Cu₃Pt₄Si (No. 139); r2SCAN; energy above hull: 35 meV/atom; cohesive energy: 5.25 eV/atom; states at Fermi level: 0.33 per eV per atom; unenhanced Sommerfeld coefficient: 6.16 mJ/(mol K²); density: 15.45 g/cm³; formation energy with spin-orbit coupling: -0.342 eV/atom
Ni₂Y₂Ge (No. 15); r2SCAN; energy above hull: 56 meV/atom; cohesive energy: 4.90 eV/atom; states at Fermi level: 0.58 per eV per atom; unenhanced Sommerfeld coefficient: 6.80 mJ/(mol K²); density: 6.74 g/cm³